First-principles data

PET-OMAD-S (machine-learned potential) predicts that La2YSnN (P4/mmm) has a conventional cell volume of 122.6 Å³, a number of atoms in the cell of 5 and a volume per atom of 24.51 Å³.
r2SCANh gives cubic Fe₂GaMn (Fm3̄m) a conventional cell volume of 214.9 Å³ and a number of formula units Z of 4.
DFT-LDA predicts that trigonal Nb₂Ru (P3̄m1) has a conventional cell volume of 94.79 Å³, a number of formula units Z of 2 and a volume per atom of 15.80 Å³.
r2SCAN meta-GGA gives Au3InAl (P21/m) a conventional cell volume of 189.9 Å³, a number of formula units Z of 2 and a volume per atom of 18.99 Å³.
MACE-MPA-0 (machine-learned potential) predicts that hexagonal MnMo₃P₄ (P6̄m2) has a conventional cell volume of 109.8 Å³, a number of atoms in the cell of 8 and a volume per atom of 13.72 Å³.
SevenNet-l3i5 (machine-learned potential) gives Fe5CoSi2 (P-4m2) a conventional cell volume (8 atoms) of 88.16 Å³.
PET-OMat-S (machine-learned potential) gives rhombohedral Mg₂Pb₃S₃Se₂ (R3̄m) a conventional cell volume (hexagonal axes) of 733.2 Å³ and a number of formula units Z of 3.
r2SCAN meta-GGA predicts that VMo4Ge3 (I4/mcm) has a conventional cell volume of 470.4 Å³ and a number of formula units Z of 4.
GGA-PBEsol predicts that tetragonal Se₂Sr₂Te (I4/mmm) has a conventional cell volume of 297.4 Å³, a number of formula units Z of 2 and a volume per atom of 29.74 Å³.
r2SCAN+rVV10 gives rhombohedral BiGeTe₃ (R3m) a conventional cell volume (hexagonal axes, 15 atoms) of 462.1 Å³.
r2SCAN meta-GGA predicts that hexagonal Al₁₂LaO₁₉ (P6₃/mmc) has a conventional cell volume (Z = 2) of 596.5 Å³ and a volume per atom of 9.320 Å³.
revTPSS predicts that LaIr3 (R-3m) has a conventional cell volume (hexagonal axes, Z = 9) of 653.0 Å³ and a volume per atom of 18.14 Å³.
HSE06 hybrid DFT gives orthorhombic CaLaPd₂Si₄ (Amm2) a conventional cell volume of 305.1 Å³, a number of formula units Z of 2 and a volume per atom of 19.07 Å³.
GGA-PBEsol predicts that hexagonal GeO₆PbTe (P6̄c2) has a conventional cell volume (18 atoms) of 247.4 Å³.
PET-OMat-S (machine-learned potential) gives AlB3P2As2 (Cmm2) a conventional cell volume of 242.0 Å³, a number of atoms in the cell of 16 and a volume per atom of 15.12 Å³.
r2SCAN meta-GGA predicts that CuGe13Si17P (Pm) has a conventional cell volume of 668.8 Å³, a number of formula units Z of 1 and a volume per atom of 20.90 Å³.
r2SCAN meta-GGA predicts that monoclinic CMo₂NRu₂ (Pm) has a conventional cell volume (6 atoms) of 69.03 Å³ and a volume per atom of 11.50 Å³.
MACE-MPA-0 (machine-learned potential) gives tetragonal Ba₄O₅Pb (I4/m) a conventional cell volume of 423.4 Å³ and a number of formula units Z of 2.
PET-OMAD-S (machine-learned potential) predicts that tetragonal CsHgRbTe (P4₂22) has a conventional cell volume (16 atoms) of 644.3 Å³.
r2SCAN meta-GGA predicts that cubic CGe₂PtTa₃ (Fd3̄m) has a conventional cell volume (112 atoms) of 1627 Å³.
r2SCAN meta-GGA gives cubic Au₃Se₄V (P4̄3m) a conventional cell volume of 217.4 Å³ and a number of formula units Z of 1.
PET-OMat-S (machine-learned potential) gives cubic MoNb₂Ru (Fm3̄m) a conventional cell volume (16 atoms) of 263.1 Å³.
r2SCAN meta-GGA predicts that Hf2NbMn8Al (P3m1) has a conventional cell volume of 182.6 Å³ and a number of formula units Z of 1.
MACE-MPA-0 (machine-learned potential) predicts that cubic PtSi₂ (Fm3̄m) has a conventional cell volume (12 atoms) of 197.1 Å³.